Au2ScZn (Fm-3m)
functional: HSE12s
cell volume V (Z = 4): 281.9 Å³

MgLaCu2 (P63/mmc)
functional: SG4
cell volume V (8 atoms): 159.9 Å³
volume per atom: 19.99 Å³

IrSiY2 (Amm2)
functional: GGA-PBEsol
cell volume V: 170.3 Å³
number of formula units Z: 2
volume per atom: 21.29 Å³

Y3Ni2ZnAl3 (P-62m)
functional: SevenNet-0 (machine-learned potential)
cell volume V (Z = 1): 171.3 Å³

Hf2MoPt (P4/mmm)
functional: GGA-PBEsol
cell volume V (4 atoms): 70.52 Å³

Cs2Ga2P2S9 (Pmn21)
functional: r2SCAN+rVV10
cell volume V (30 atoms): 855.9 Å³

GeSi2Sn (P3m1)
functional: rVV10
cell volume V: 100.5 Å³
number of formula units Z: 1

Cl6KMgSb (P312)
functional: r2SCAN+D3(BJ)
cell volume V: 258.2 Å³
number of atoms in the cell: 9

γ-InSe (R3m)
functional: LDA
cell volume V (hexagonal axes, 12 atoms): 334.6 Å³

CuRh2Zr (Fm-3m)
functional: SevenNet-l3i5 (machine-learned potential)
cell volume V (Z = 4): 247.4 Å³

AgO6TaTe (P-31c)
functional: r²SCAN
cell volume V (Z = 2): 247.3 Å³
volume per atom: 13.74 Å³

CrRu (P63/mmc)
functional: r²SCAN
cell volume V: 150.7 Å³
number of formula units Z: 6

Li2TiF6 (P42/mnm)
functional: r²SCAN
cell volume V (Z = 2): 189.7 Å³
volume per atom: 10.54 Å³

InSi (P63mc)
functional: PET-OMAD-S (machine-learned potential)
cell volume V (4 atoms): 105.8 Å³
volume per atom: 26.45 Å³

ScYAl2N4 (P3m1)
functional: PET-OMAD-S+D3(BJ) (machine-learned potential)
cell volume V: 102.9 Å³
number of atoms in the cell: 8

CaCl4Cu2 (P-42m)
functional: GFN1-xTB (tight binding)
cell volume V (7 atoms): 170.2 Å³

In2SSe (Cm)
functional: PBE+D3(BJ)
cell volume V (24 atoms): 666.9 Å³

LaRu2Si2 (I4/mmm)
functional: r²SCAN
cell volume V: 178.8 Å³
number of formula units Z: 2

SrAuGa (Imm2)
functional: r²SCAN
cell volume V: 286.6 Å³
number of atoms in the cell: 12

Al2Ga3P2Sb3 (R3m)
functional: SevenNet-0 (machine-learned potential)
cell volume V (hexagonal axes, 30 atoms): 770.1 Å³
volume per atom: 25.67 Å³

AlN2Ta (P63/mmc)
functional: r²SCAN
cell volume V (Z = 2): 75.28 Å³

CrMnPt6 (P4/mmm)
functional: r²SCAN
cell volume V (Z = 1): 118.9 Å³
volume per atom: 14.86 Å³

N5Sc4Ta (Immm)
functional: r2SCAN+rVV10
cell volume V: 220.0 Å³
number of atoms in the cell: 20

Ni4TiSiO8 (F-43m)
functional: PBE+U
cell volume V (Z = 4): 566.2 Å³

BiLaRb2S4 (P2/m)
functional: r2SCAN0
cell volume V (8 atoms): 236.6 Å³

MnCo7 (Cmm2)
functional: PET-OMat-S (machine-learned potential)
cell volume V: 174.1 Å³
number of formula units Z: 2

Ba2CdSb2 (Cmc21)
functional: HSE06
cell volume V: 767.1 Å³
number of formula units Z: 4

B12Zr (Fm-3m)
functional: SCAN
cell volume V: 402.0 Å³
number of formula units Z: 4

Fe3PbSn2 (P6/mmm)
functional: GGA-PBEsol
remark: not the ground state
cell volume V: 105.9 Å³
number of formula units Z: 1

Ge3Hf3Nb2 (P63/mcm)
functional: r²SCAN
cell volume V (16 atoms): 289.8 Å³

Cl2Si (Pnma)
functional: r2SCAN+D3(BJ)
cell volume V: 330.2 Å³
number of formula units Z: 4

PdPt2Si (Imma)
functional: r²SCAN
cell volume V (16 atoms): 236.2 Å³